1. Au1 Ge3 La2 Pd4 in P-4m2: DFT (r2SCAN) energy above hull 42 meV/atom, cohesive energy 4.75 eV/atom, states at Fermi level 0.58 per eV per atom, unenhanced Sommerfeld coefficient 13.6 mJ/(mol K²), density 9.33 g/cm³, formation energy with spin-orbit coupling -0.815 eV/atom
2. Ba1 Pd1 Sb2 in Cmcm: PBEsol+DMFT electronic heat capacity coefficient γ 2.200 mJ/(mol K²)
3. Al1 Au2 Ca1 Si1 in I-4m2: DFT (r2SCAN) energy above hull 69 meV/atom, cohesive energy 4.00 eV/atom, states at Fermi level 0.36 per eV per atom, unenhanced Sommerfeld coefficient 4.25 mJ/(mol K²), density 8.26 g/cm³, formation energy with spin-orbit coupling -0.593 eV/atom
4. amorphous Ge19Te43S38: r²SCAN+rVV10 (remark: a learned potential made the glass; the alloy has partly unmixed) vibrational entropy at 300 K 4.80 k_B per atom, zero-point energy 30.9 meV/atom
5. Ag1 Cu5 in Cmmm: DFT (r2SCAN) energy above hull 72 meV/atom, cohesive energy 3.65 eV/atom, states at Fermi level 0.30 per eV per atom, unenhanced Sommerfeld coefficient 4.20 mJ/(mol K²), density 9.47 g/cm³
6. N4 Ta2 V1 W1 in P3m1, -1.2% (0001) biaxial strain: PBEsol+DMFT electronic heat capacity coefficient γ 4.808 mJ/(mol K²)
7. Ag1 La7 Pt5 in Cmcm: DFT (r2SCAN) energy above hull 32 meV/atom, cohesive energy 5.54 eV/atom, states at Fermi level 0.66 per eV per atom, unenhanced Sommerfeld coefficient 20.3 mJ/(mol K²), density 8.97 g/cm³, formation energy with spin-orbit coupling -0.977 eV/atom
8. Ga1 Si1 Sr1 Zn2 in I4mm: DFT (r2SCAN) energy above hull 0.0 meV/atom, cohesive energy 2.85 eV/atom, states at Fermi level 0.23 per eV per atom, unenhanced Sommerfeld coefficient 2.75 mJ/(mol K²), density 5.40 g/cm³
9. N2 O1 Ti2 in I4/mmm: DFT (r2SCAN) lowest optical phonon at the zone centre (negative if imaginary) 208.5 cm⁻¹, mean Grüneisen parameter at 300 K 0.414, heat capacity at constant pressure at 300 K 88.10 J/(mol K), entropy at 298.15 K 78.75 J/(mol K)
10. Al1 N1 Zr3 in Cmcm: DFT (r2SCAN) vibrational entropy (50 K) 6.0 J/(mol K), vibrational entropy (100 K) 31.0 J/(mol K), vibrational entropy (200 K) 83.5 J/(mol K), vibrational entropy (298 K) 124.0 J/(mol K), vibrational entropy (600 K) 204.5 J/(mol K), vibrational entropy (1000 K) 267.0 J/(mol K)
11. Ag1 Cs1 F3 in I4/mcm: DFT (r2SCAN) vibrational entropy (50 K) 24.5 J/(mol K), vibrational entropy (100 K) 66.5 J/(mol K), vibrational entropy (200 K) 132.0 J/(mol K), vibrational entropy (298 K) 176.5 J/(mol K), vibrational entropy (600 K) 260.0 J/(mol K), vibrational entropy (1000 K) 323.0 J/(mol K)
12. cubic Laves phase TaCr2, +0.75% (111) biaxial strain: PBEsol+DMFT electronic heat capacity coefficient γ 8.676 mJ/(mol K²)
13. Gd2 Hg1 Pb3 in Cmmm: DFT (r2SCAN) energy above hull 0.0 meV/atom, cohesive energy 3.34 eV/atom, states at Fermi level 0.48 per eV per atom, unenhanced Sommerfeld coefficient 6.72 mJ/(mol K²), density 11.39 g/cm³, formation energy with spin-orbit coupling -0.547 eV/atom
14. Ga6 In1 Zn2 in P4/mmm: DFT (r2SCAN) energy above hull 117 meV/atom, cohesive energy 2.37 eV/atom, states at Fermi level 0.37 per eV per atom, unenhanced Sommerfeld coefficient 7.83 mJ/(mol K²), density 6.68 g/cm³
15. Ti3Ni4P4 in Immm: DFT (r2SCAN) energy above hull 45 meV/atom, cohesive energy 5.18 eV/atom, states at Fermi level 0.57 per eV per atom, unenhanced Sommerfeld coefficient 14.7 mJ/(mol K²), density 6.14 g/cm³
16. Mg2AgGa2 in P4/mbm: DFT (r2SCAN) energy above hull 41 meV/atom, cohesive energy 2.53 eV/atom, states at Fermi level 0.30 per eV per atom, unenhanced Sommerfeld coefficient 3.50 mJ/(mol K²), density 5.23 g/cm³